Simulation summary

When ordered Ba0.5Sr0.5O (space group Fd-3m) (gap: G0W0) is calculated with the Bethe-Salpeter equation (on r²SCAN's bands, from G0W0's gap), the calculated lowest dipole-allowed excitonic transition energy (using the G_0W_0 gap) is 4.03 eV.